Computed values

formula	space group	method	remark	result
TiS3 (titanium trisulphide)	#11	HSE06+D3(BJ)	-	cell volume V (Z = 2) 138.8 Å³
scandium vanadium silicide (ScVSi)	#129	optB88-vdW	-	cell volume V (6 atoms) 99.30 Å³
Al2Fe2Sb2O9	#55	r²SCAN+U	-	cell volume V 372.6 Å³; number of atoms in the cell 30
TiS (titanium monosulphide)	#187	r²SCAN+rVV10	-	cell volume V (Z = 1) 29.42 Å³
VPd2Zn	P4/mmm	GGA-PBEsol	-	cell volume V (Z = 1) 54.70 Å³
Ag-Hf-Zn compound Ag2HfZn3	#123	r²SCAN	-	cell volume V (6 atoms) 97.49 Å³
tantalum germanide (Ta2Ge)	#139	HSE	-	cell volume V (6 atoms) 101.7 Å³; volume per atom 16.95 Å³
WMoRu5Ir	Amm2	r²SCAN	-	cell volume V 226.0 Å³; number of formula units Z 2
Ga4InAlTe3S3	#8	PET-OMat-S+D3(BJ) (machine-learned potential)	-	cell volume V 614.2 Å³; number of formula units Z 2
Y-Mn-Ga compound YMnGa	#129	r²SCAN	-	cell volume V 124.7 Å³; number of formula units Z 2; volume per atom 20.79 Å³
rubidium lanthanum indium chloride (RbLaIn2Cl6)	#146	r²SCAN+rVV10	-	cell volume V (hexagonal axes) 982.2 Å³; number of formula units Z 3
PbSnSi2Te6	#149	r²SCAN+rVV10	-	cell volume V (Z = 1) 327.1 Å³
strontium rhodium iron boride (SrRhFeB2)	#119	HISS	doubtful: a missing or small moment may come from starting with too little spin, or none	cell volume V (10 atoms) 153.2 Å³
manganese palladium germanide (Mn2PdGe)	#123	HSE	-	cell volume V 62.84 Å³; number of atoms in the cell 4
SrScSb	P4/nmm	r²SCAN+rVV10	-	cell volume V (Z = 2) 179.0 Å³
Zr-Pd-Zn compound ZrPdZn2	#59	r²SCAN	-	cell volume V 127.2 Å³; number of formula units Z 2; volume per atom 15.90 Å³
MgHf3Co4Sb4	P-43m	r²SCAN	-	cell volume V (Z = 1) 220.8 Å³
Sr2FeReO6	I4/m	GGA-PBEsol	doubtful	cell volume V 240.7 Å³; number of atoms in the cell 20
AgCl (silver monochloride)	#216	GGA-PBEsol	-	cell volume V 199.8 Å³; number of atoms in the cell 8; volume per atom 24.98 Å³
GaCl2	Pnna	PET-OMat-S (machine-learned potential)	-	cell volume V (24 atoms) 759.9 Å³
Rh2S3 (dirhodium trisulfide)	#60	r²SCAN	-	cell volume V 315.0 Å³; number of atoms in the cell 20
mercury bismuth phosphide (HgBiP)	#156	optB86b-vdW	-	cell volume V 78.99 Å³; number of formula units Z 1
ScCu3	Pmmn	r²SCAN	-	cell volume V (8 atoms) 110.9 Å³
ZrSiO4 (zirconium(IV) silicate)	#65	BLYP	-	cell volume V (Z = 2) 130.7 Å³